Computed values

r²SCAN gives BiSnIrO₆ (bismuth tin iridium oxide) (P-31c, #163) a mean Bader charge (Bi) of 2.10 e, a mean Bader charge (Sn) of 2.53 e, a mean Bader charge (Ir) of 2.03 e and a mean Bader charge (O) of -1.11 e.
r2SCAN+rVV10 gives Sc₆BiSb₅ (scandium bismuth antimonide) (C2/m, #12) a mean Bader charge (Sc) of 1.57 e, a mean Bader charge (Bi) of -1.47 e and a mean Bader charge (Sb) of -1.60 e.
r²SCAN gives Ca₅La intermetallic (P-62m, #189) a mean Bader charge (Ca) of 0.66 e and a mean Bader charge (La) of -3.13 e.
r²SCAN predicts that Co₅Ni₃Al₁₈ intermetallic (Cm, #8) has a mean Bader charge (Co) of -3.91 e, a mean Bader charge (Ni) of -2.80 e and a mean Bader charge (Al) of 1.55 e.
r2SCAN+rVV10 gives SrCl₂·2H₂O (C2/c, #15) a mean Bader charge (Sr) of 1.67 e, a mean Bader charge (O) of -1.27 e, a mean Bader charge (H) of 0.61 e and a mean Bader charge (Cl) of -0.79 e.
r²SCAN predicts that MoP₂ (molybdenum phosphide) (Cmc2₁, #36) has a mean Bader charge (Mo) of 0.89 e and a mean Bader charge (P) of -0.45 e.
r²SCAN gives Ag₅Ga₇ intermetallic (C2/m, #12) a mean Bader charge (Ag) of -0.15 e and a mean Bader charge (Ga) of 0.11 e.
r²SCAN predicts that SrMg₂In intermetallic (Cmcm, #63) has a mean Bader charge (Sr) of 1.30 e, a mean Bader charge (Mg) of 0.71 e and a mean Bader charge (In) of -2.72 e.
r²SCAN gives TiCoSi (P-62m) a mean Bader charge (Ti) of 1.42 e, a mean Bader charge (Co) of -0.60 e and a mean Bader charge (Si) of -0.82 e.
r²SCAN gives SrPdGa₄ intermetallic (Pmma, #51) a mean Bader charge (Sr) of 1.35 e, a mean Bader charge (Pd) of -1.00 e and a mean Bader charge (Ga) of -0.09 e.
r²SCAN predicts that B₄F₂Gd₄O₁₁ (C2/c, #15) has a mean Bader charge (Gd) of 2.26 e, a mean Bader charge (B) of 2.42 e, a mean Bader charge (O) of -1.55 e and a mean Bader charge (F) of -0.83 e.
r²SCAN gives Mg4Ni3Cu (P4/mmm) a mean Bader charge (Mg) of 1.56 e, a mean Bader charge (Ni) of -1.61 e and a mean Bader charge (Cu) of -1.40 e.